First-principles data

According to SevenNet-l3i5 (machine-learned potential), YGaN2 (#115) has a conventional cell volume of 60.12 Å³, a number of atoms in the cell of 4 and a volume per atom of 15.03 Å³. According to r2SCAN meta-GGA, ZnCdAc4O8 (Cmmm) has a conventional cell volume of 443.0 Å³, a number of formula units Z of 2 and a volume per atom of 15.82 Å³. At the SevenNet-l3i5 (machine-learned potential) level, SbAs (#12) shows a conventional cell volume (8 atoms) of 221.5 Å³. According to GGA-PBEsol, Li2CdSnS4 (#121) has a conventional cell volume of 355.6 Å³ and a number of atoms in the cell of 16. At the r2SCAN meta-GGA level, Zr3AuZn3 (Imm2) shows a conventional cell volume of 259.4 Å³ and a number of formula units Z of 2. At the PET-OMAD-S (machine-learned potential) level, ordered CdSe0.25Te0.75 (#121) shows a conventional cell volume of 522.2 Å³ and a number of atoms in the cell of 16. At the GGA-PBE level, RbKCd2Cl6 (#123) shows a conventional cell volume (10 atoms) of 290.2 Å³. At the r2SCAN meta-GGA level, Cs2KLaF6 (#225) shows a conventional cell volume of 914.8 Å³, a number of atoms in the cell of 40 and a volume per atom of 22.87 Å³. According to AM05, TiNbMoCu (F-43m) has a conventional cell volume (Z = 4) of 243.3 Å³ and a volume per atom of 15.21 Å³. According to r2SCAN+D3(BJ)-ATM, TlAlPAs (#160) has a conventional cell volume (hexagonal axes, 24 atoms) of 595.7 Å³ and a volume per atom of 24.82 Å³. At the r2SCAN meta-GGA level, La12In3Al (#123) shows a conventional cell volume of 517.1 Å³, a number of formula units Z of 1 and a volume per atom of 32.32 Å³. According to r2SCAN+rVV10, BiSn4Te2Se (#10) has a conventional cell volume of 240.1 Å³, a number of atoms in the cell of 8 and a volume per atom of 30.01 Å³.